DFT results

According to HSE03, Ti2Co [I4/mmm] has a volume of the conventional unit cell (6 atoms) of 88.90 Å³ and a volume per atom of 14.82 Å³.

At the SevenNet-0 (machine-learned potential) level, InAg2ScO4 [P-3m1] shows a volume of the conventional unit cell (Z = 1) of 118.5 Å³.

At the DFT (PBE) level, La4Zr3O12 [P-1] shows a volume of the conventional unit cell of 288.0 Å³, a number of atoms in the cell of 19 and a volume per atom of 15.16 Å³.

According to r2SCAN meta-GGA, VHfN2 [P4/mmm] has a volume of the conventional unit cell of 41.29 Å³, a number of formula units Z of 1 and a volume per atom of 10.32 Å³.